Computed values

C28H24N2O4S2 (No. 2) | r2SCAN+rVV10 | C 2p PDOS per atom integrated over occupied states: 2.9 | band center ε_2p − E_VBM of occupied C states: -4.89 eV | H 1s PDOS per atom integrated over occupied states: 0.7 | band center ε_1s − E_VBM of occupied H states: -5.94 eV | O 2p PDOS per atom integrated over occupied states: 4.8 | band center ε_2p − E_VBM of occupied O states: -4.01 eV
ordered ZnTe0.25Se0.75 (No. 160), Se self-interstitial, at the chemical potential limit most favorable to the defect | r2SCAN+rVV10 with HSE06 band edges (remark: further charges may be stable) | E_form (EF at midgap): 2.72 eV
amorphous Fe68B22Mo10 | r²SCAN (remark: a learned potential made the glass) | dens.: 7.664 g/cm^3 | mean coordination number (MCN): 12.145 | average bond length: 2.492 Å | energy of formation: 0.065 eV/atom
Ba2YAg5S6 (No. 12) | r2SCAN with spin–orbit coupling | intrinsic Seebeck coefficient at 900 K: -542 μV/K
SrPd2GeAs (No. 107) | r²SCAN (remark: metallic, and in good metals electrons carry most of the heat) | bulk modulus divided by modulus of rigidity: 2.43 | longitudinal sound velocity vL: 4.30 km/s | S-wave velocity VS: 2.21 km/s | average sound speed v_avg: 2.48 km/s | θ_Debye: 273 K | minimum lattice thermal conductivity κ_min: 0.66 W/mK
La2Ti3O9 (No. 12) | r2SCAN+rVV10 | E_form: -3.60 eV/atom
Pt3Se4 (No. 166), at 1 GPa | PET-OMat-S (machine-learned potential) | volume: 20.6 Å3/atom
Mg8IrCu2 (No. 12) | r²SCAN | bare intraband plasma frequency ħω_p: 5.45 eV | lowest principal unscreened plasma frequency: 4.63 eV | lowest volume plasmon energy Ep: 12.31 eV | LSPR quality factor −ε′/ε″ (λ = 633 nm): 0.68 | solar absorptance αs (opaque): 25 % | visible transmittance T_vis at a film thickness of 10 nm: 23 %